Calculated properties

At the r2SCANh level, orthorhombic zinc germanium nitride shows a formation energy per atom of -0.35 eV per atom.

According to r2SCAN, Ti<sub>3</sub>RuPd<sub>2</sub> [P4/mmm, No. 123] has a ruthenium electric field gradient (V<sub>zz</sub>) of 2.28 ×10²¹ V/m², a (V<sub>xx</sub> − V<sub>yy</sub>)/V<sub>zz</sub> at the Ru site of 0.00, a magnitude of the Ru quadrupole coupling constant of 25.3 MHz, a Ru NQR frequency ν<sub>NQR</sub> (highest line) of 7.59 MHz, a palladium electric field gradient (V<sub>zz</sub>) of -1.29 ×10²¹ V/m² and a (V<sub>xx</sub> − V<sub>yy</sub>)/V<sub>zz</sub> at the Pd site of 0.00.

At the r2SCAN level, V<sub>6</sub>Au [R-3, No. 148] shows an interband part of Im ε(ω) at a photon energy of 3 eV of 26 and an interband part of Im ε(ω) at a photon energy of 5 eV of 7.4.

At the r2SCAN + SOC level, LaFe<sub>12</sub>B<sub>6</sub> [R-3m, No. 166] shows an anisotropy constant K of -0.89 MJ/m³, a MAE of -0.095 meV per magnetic atom and a magnetic polarization J (spin only) of 1.48 T.

At the r2SCAN+rVV10 and r2SCAN level, La2Se2S [Cmc21] (remark: signs depend on the cell's orientation) shows an e<sub>15</sub> component of the piezoelectric stress tensor of -0.10 C/m², an e<sub>24</sub> component of the piezoelectric stress tensor of -0.05 C/m², an e<sub>31</sub> component of the piezoelectric stress tensor of -0.37 C/m², an e<sub>32</sub> component of the piezoelectric stress tensor of -0.02 C/m² and an e<sub>33</sub> component of the piezoelectric stress tensor of 0.37 C/m².

At the r2SCAN level, Sc<sub>4</sub>NS<sub>3</sub> [Cmmm, No. 65] shows a mean net atomic charge of Sc from Bader analysis of 1.67 e, a mean net atomic charge of N from Bader analysis of -2.05 e and a mean net atomic charge of S from Bader analysis of -1.54 e.

According to r2SCAN+U+rVV10, Mn2PdO6 [C2/m] (remark: without LO-TO splitting) has a highest phonon wavenumber at q = 0 (without LO–TO splitting) of 636 cm^-1.

According to r2SCAN, Lu3TlN [Pm-3m] has an electronic density of states at the Fermi level N(E<sub>F</sub>) of 0.36 per eV per atom.